{"formula": "Pb₂Sr₆O", "sg": "P2₁/c", "xc": "r2SCAN+rVV10", "unit cell volume [Å³]": 589.3, "number of atoms in the cell": 18}